Simulation summary

Rb2CuRhCl6 (Fm-3m) / r²SCAN / vibrational free energy (50 K): 24 meV/atom / vibrational free energy (100 K): 18 meV/atom / vibrational free energy (200 K): -7 meV/atom / vibrational free energy (298 K): -44 meV/atom / vibrational free energy (600 K): -199 meV/atom / vibrational free energy (1000 K): -464 meV/atom
C54-TiSi$_2$(111) contact on Si(001) with In_Si at the interface, sheet concentration of 1.12×10¹⁴ atoms/cm² / r²SCAN (remark: a nearly equal site gives another shift; an idealized interface; this method failed its lab check) / energy relative to the main interface site (in place of Si, in the interior of Si): 1.17 eV / energy relative to the main interface site (in place of Si, in the seventh atomic layer of Si): 1.09 eV / energy relative to the main interface site (in place of Si, in the third atomic layer of Si): 0.45 eV / energy relative to the main interface site (in place of Si, in the second atomic layer of Si): 0.00 eV / energy relative to the main interface site (in place of Si, in the first atomic layer of Si): 0.03 eV / energy relative to the main interface site (in place of Si, in the interior of C54-TiSi2): 1.57 eV
C$_{32}$H$_{28}$F$_6$N$_8$O$_4$Zn (P-1) / r²SCAN+rVV10 / formation energy: -0.3 eV per atom
Co-Ir-Zn compound CoIr$_6$Zn (C2/m) / r²SCAN / volume: 14 Å³ per atom